| compound | space group | method | mean linear thermal expansion coefficient at 300 K [10⁻⁶/K] | mean Grüneisen parameter at 300 K | heat capacity at constant pressure at 300 K [J/(mol K)] | entropy at 298.15 K [J/(mol K)] |
|---|---|---|---|---|---|---|
| Co3 Pt1 Si8 | No. 221 | r²SCAN | 8.027 | 1.749 | 259.6 | 258.1 |